cubic Cs2TlPdF6 (Fm-3m)
functional: HSE06 hybrid DFT
theoretical smallest valence-to-conduction band separation at the same k-point: 0.86 eV

MnF3 (P-1)
functional: HSE06 hybrid DFT
theoretical smallest valence-to-conduction band separation at the same k-point: 2.28 eV